As1 Fe4 Nb4 Sb3 in P4̄3m, cubic by PBEsol -> unit cell volume 198.0 Å³, number of atoms in the cell 12, volume per atom 16.50 Å³
Ca1 P2 Sc2 in I4/mmm, tetragonal by r2SCAN -> unit cell volume 234.4 Å³, number of formula units Z 2
Ag6 Ba1 La5 in Cmmm, orthorhombic by r2SCAN -> unit cell volume 687.1 Å³, number of atoms in the cell 24, volume per atom 28.63 Å³
Bi1 Pd2 Sb1 Sc2 in Pm, monoclinic by r2SCAN -> unit cell volume 525.6 Å³, number of atoms in the cell 24, volume per atom 21.90 Å³
Ba2 Ga1 N1 Pb1 in P2₁/m, monoclinic by r2SCAN+rVV10 -> unit cell volume (10 atoms) 295.7 Å³
Si2Al3 in Immm by PBEsol -> unit cell volume 152.3 Å³, number of formula units Z 2, volume per atom 15.23 Å³
Ag3 Se4 Te1 in Imma, orthorhombic by r2SCAN -> unit cell volume 705.5 Å³, number of atoms in the cell 32
Co1 Ni4 Si10 in R3̄m, rhombohedral by PBE -> unit cell volume (hexagonal axes, 45 atoms) 600.7 Å³
Ag1 Cl6 Ga1 K2 in Fm3̄m, cubic by PBEsol -> unit cell volume 997.1 Å³, number of formula units Z 4, volume per atom 24.93 Å³
cubic Laves phase CaIr₂ by PET-OMat-S (machine-learned potential) -> unit cell volume (24 atoms) 435.0 Å³
Mg2 O1 S1 in Cmmm, orthorhombic by HSE06 -> unit cell volume (Z = 4) 277.6 Å³
Fe1 La1 Rb8 in Fmmm, orthorhombic by r2SCAN -> unit cell volume (80 atoms) 5831 Å³, volume per atom 72.89 Å³